Simulation summary

Q: What does r2SCAN give for monoclinic In$_{8}$Mg$_{3}$ in C2/m, monoclinic?
A: The cell volume (22 atoms) is 533.3 Å³ and the volume per atom is 24.24 Å³.

Q: What does r2SCAN give for trigonal Mg$_{2}$CaPAs in P3m1, trigonal?
A: The cell volume is 112.0 Å³ and the number of formula units Z is 1.

Q: What does r2SCAN give for monoclinic AuCuF$_{6}$ in P2$_{1}$/c, monoclinic?
A: The cell volume V is 215.4 Å³ and the number of formula units Z is 2.

Task: estimate the PBEsol result for hexagonal La$_{8}$Te in P-62m, hexagonal.
Answer: cell volume V 304.2 Å³ and number of atoms in the cell 9

Task: estimate the PBEsol result for orthorhombic K$_{2}$BeF$_{4}$ (potassium fluoroberyllate) in Pnma, orthorhombic.
Answer: unit cell volume 404.9 Å³ and number of formula units Z 4

Q: What does r2SCAN+U give for tetragonal TiCeKO$_{4}$ in P4/nmm, tetragonal?
A: The unit-cell volume (14 atoms) is 196.8 Å³.

Q: What does MACE-MPA-0+D3(BJ) (machine-learned potential) give for monoclinic As$_{4}$Se$_{5}$ in P2$_{1}$/m, monoclinic?
A: The unit cell volume is 503.9 Å³, the number of atoms in the cell is 18 and the volume per atom is 28.00 Å³.

Q: What does optB86b-vdW give for orthorhombic Y$_{3}$C in Immm, orthorhombic?
A: The unit-cell volume is 199.0 Å³ and the number of formula units Z is 2.

Task: estimate the r2SCAN result for tetragonal NbTl$_{2}$CsTe$_{4}$ in I-42m, tetragonal.
Answer: cell volume 651.9 Å³ and number of atoms in the cell 16

Q: What does r2SCAN give for tetragonal Ru$_{2}$V$_{2}$Ti$_{2}$ZrHf in P-4m2, tetragonal?
A: The conventional cell volume is 132.2 Å³ and the number of atoms in the cell is 8.

Q: What does SevenNet-0 (machine-learned potential) give for rhombohedral RbO$_{3}$Cl in R3m, rhombohedral?
A: The volume of the conventional unit cell (hexagonal axes) is 292.8 Å³, the number of formula units Z is 3 and the volume per atom is 19.52 Å³.

Task: estimate the PBE0 result for triclinic Ga$_{7}$NiSi$_{8}$O$_{28}$ in P1, triclinic.
Answer: unit cell volume 485.8 Å³, number of formula units Z 1 and volume per atom 11.04 Å³

Task: estimate the r2SCAN result for rhombohedral CoFe$_{3}$Si$_{4}$ in R3, rhombohedral (remark: doubtful).
Answer: unit cell volume (hexagonal axes, 24 atoms) 259.3 Å³

Task: estimate the PBEsol result for RuAl2 in I4/mmm.
Answer: cell volume V (Z = 2) 82.08 Å³

Q: What does r2SCAN+U give for tetragonal FeF$_{2}$ (ferrous fluoride) in I-42d, tetragonal?
A: The unit cell volume is 180.2 Å³ and the number of atoms in the cell is 12.

Task: estimate the AM05 result for cubic Al$_{4}$CdY in F-43m, cubic.
Answer: unit-cell volume 466.1 Å³ and number of formula units Z 4

Task: estimate the r2SCAN result for Sc6SiAs2Se3 in C2/m.
Answer: conventional cell volume (Z = 2) 493.0 Å³

Q: What does PBEsol give for tetragonal Ni$_{2}$VHfGe$_{4}$ in P4mm, tetragonal?
A: The cell volume is 115.5 Å³, the number of formula units Z is 1 and the volume per atom is 14.44 Å³.

Task: estimate the PET-OMAD-S (machine-learned potential) result for orthorhombic V$_{2}$TiZrSi$_{8}$ in C222, orthorhombic.
Answer: unit cell volume 330.3 Å³ and number of formula units Z 2

Q: What does PBE give for hexagonal AlNbWN$_{3}$ in P-62c, hexagonal?
A: The cell volume is 130.3 Å³, the number of formula units Z is 2 and the volume per atom is 10.86 Å³.

Task: estimate the LDA result for tetragonal Al$_{4}$NiCo in P4/mmm, tetragonal.
Answer: conventional cell volume 86.55 Å³ and number of formula units Z 1

Q: What does PBE+D3(BJ) give for InBi in P4/nmm?
A: The volume of the conventional unit cell is 117.9 Å³ and the number of formula units Z is 2.

Task: estimate the PBEsol result for orthorhombic AgInTe$_{2}$ (silver indium ditelluride) in Amm2, orthorhombic.
Answer: unit cell volume 1062 Å³ and number of formula units Z 8

Q: What does PBE+D3(BJ) give for MoSnS4 in P-6m2?
A: The unit-cell volume is 116.6 Å³ and the number of atoms in the cell is 6.